Calculated properties

[r2SCAN] Nb4NiP (P4/mcc): mass per unit volume = 8.18 g/cm3, E_hull (compound itself excluded from the hull) = 100 meV atom⁻¹, atomisation energy per atom = 6.13 eV atom⁻¹, total density of states (TDOS) at EF = 0.73 per eV per atom
[r²SCAN+U] La2NiO6Rh (P2_1/m): mean atomic volume = 12 Å³/atom
[r2SCAN] C3Ca3Re (P6_3/m): magnetization M = 0.1 Bohr magnetons per atom
[r2SCAN] KS2V (I-42d): mass per unit volume = 2.46 g/cm3, atomisation energy per atom = 4.12 eV atom⁻¹, total density of states (TDOS) at EF = 0.064 per eV per atom